{"compound": "Cs3RbNa2As2", "space_group": "P3m1", "method": "r2SCAN+rVV10 shifted to the HSE06 gap", "index of refraction at 589 nm for light polarized perpendicular to the c-axis": 3.31, "refractive index n_c at 589 nm": 3.19}